When Ru2Rh3 (C2/m) is calculated with r²SCAN, the conventional cell volume is 136.3 Å³ and the number of atoms in the cell is 10.

We ran HSE on Pb2MgSbAs (Cmc2_1) and found that its unit cell volume (20 atoms) is 587.7 Å³.

When SmPtGe2 (Immm) is calculated with r²SCAN, the conventional cell volume (Z = 8) is 633.0 Å³.

We ran HISS on Cu3Co4Ge2 (P-3m1) (remark: doubtful) and found that its volume of the unit cell (Z = 1) is 117.4 Å³ and its volume per atom is 13.05 Å³.

We ran r²SCAN+rVV10 on InTaSe2 (P-6m2) and found that its cell volume is 93.40 Å³, its number of atoms in the cell is 4 and its volume per atom is 23.35 Å³.

We ran r²SCAN+rVV10 on Bi2O2BrCl3 (Cm) and found that its unit-cell volume is 346.2 Å³ and its number of formula units Z is 2.

We ran GGA-PBEsol on FeCuO3 (R-3) (remark: not the ground state) and found that its volume of the conventional unit cell (hexagonal axes, 30 atoms) is 276.1 Å³.

We ran r²SCAN on CrO (P4_2/mmc) and found that its unit cell volume is 46.08 Å³ and its number of formula units Z is 2.

We ran GGA-PBEsol on Au2SeSO8 (P-4) and found that its unit cell volume (Z = 1) is 169.9 Å³.

We ran r²SCAN on PtAg3 (Pm-3m) and found that its volume of the unit cell is 66.52 Å³ and its number of formula units Z is 1.

When Ag2CuAl2 (Fmmm) is calculated with rVV10, the volume of the unit cell (Z = 4) is 324.1 Å³.

We ran HISS on MnPt8 (I4/mmm) (remark: doubtful) and found that its cell volume (18 atoms) is 271.4 Å³.

When Sc3In2AlN6 (C2/m) is calculated with GGA-PBE, the conventional cell volume (Z = 2) is 278.1 Å³.

We ran r²SCAN on MgPd3Au2 (Cmmm) and found that its conventional cell volume is 383.3 Å³, its number of formula units Z is 4 and its volume per atom is 15.97 Å³.

We ran r²SCAN on ZnBeO2 (I-42d) and found that its unit-cell volume (16 atoms) is 143.4 Å³ and its volume per atom is 8.960 Å³.

When Ta2Nb2V2C5N (Pm) is calculated with GGA-PBEsol, the conventional cell volume (12 atoms) is 130.6 Å³.

When La3P2Se (C2/m) is calculated with BEEF-vdW, the conventional cell volume is 338.5 Å³ and the number of atoms in the cell is 12.

We ran HSE on YGaO2S (P4mm) and found that its unit-cell volume (Z = 1) is 76.91 Å³.

We ran MACE-MPA-0 (machine-learned potential) on NdVO3 (Pm-3m) and found that its unit cell volume (Z = 1) is 61.10 Å³.

We ran r²SCAN+SOC on TaTiN2 (Cmc2_1) and found that its unit cell volume (16 atoms) is 163.8 Å³ and its volume per atom is 10.24 Å³.

We ran r²SCAN on ordered Ge0.25Si0.75 (I-42d) and found that its unit cell volume is 331.6 Å³, its number of atoms in the cell is 16 and its volume per atom is 20.72 Å³.

When Ti2HfCN2 (Immm) is calculated with GGA-PBEsol, the cell volume V (Z = 2) is 123.4 Å³.

We ran r²SCAN+rVV10 on NaAcS2 (R-3m) and found that its cell volume V (hexagonal axes) is 323.4 Å³ and its number of atoms in the cell is 12.

When Zr4CN3 (P-3m1) is calculated with r²SCAN+D3(BJ)-ATM, the conventional cell volume is 97.91 Å³, the number of formula units Z is 1 and the volume per atom is 12.24 Å³.